Simulation summary

InGaCuO4 in R3m | DFT-HSE06 | total magnetization per formula unit: 1.00 μB
cubic Gd3AlC in Pm-3m | DFT-r2SCAN (remark: other calculations of this phase find no net moment) | total magnetization per formula unit: 21.26 μB
tetragonal double perovskite strontium iron niobate | DFT-HSE06 (remark: not the ground state; doubtful: the run may have ended in a false, metastable or unconverged electronic or spin state) | total magnetization per formula unit: 1.0 μB
LuSc22MoSe24S24 in P1 | DFT-r2SCAN (remark: the magnetic order is undecided) | total magnetization per formula unit: 3.00 μB
monoclinic LiSrScF6 in P2_1/c | DFT-r2SCAN | total magnetization per formula unit: 0.00 μB
orthorhombic MgInSiN3 in C222_1 | DFT-r2SCAN | total magnetization per formula unit: 0.00 μB
TiRu3Ga3 in Cmcm | DFT-r2SCAN | total magnetization per formula unit: 0.00 μB
ZnI2 in P-4m2 | DFT-r2SCAN | total magnetization per formula unit: 0.00 μB
tetragonal Eu2MgSi2 in P4/mbm | DFT-r2SCAN | total magnetization per formula unit: 14.26 μB
tetragonal MoMnRh6 in P4/mmm | DFT-r2SCAN | total magnetization per formula unit: 0.00 μB
TaPt6Zn in P4/mmm | DFT-PBEsol | total magnetization per formula unit: 0.00 μB
HgCdCr2O8 in C2/m | r2SCAN+rVV10 | total magnetization per formula unit: 0.00 μB
monoclinic CsPbVBr6 in C2 | r2SCAN+U+rVV10 | total magnetization per formula unit: 2.00 μB
Sc3Zr2Al in Cmmm | DFT-r2SCAN | total magnetization per formula unit: 0.70 μB
Fe2P in P-62m | BLYP | total magnetization per formula unit: 2.98 μB
rhombohedral TlBi3 in R-3m | r2SCAN+rVV10 | total magnetization per formula unit: 0.00 μB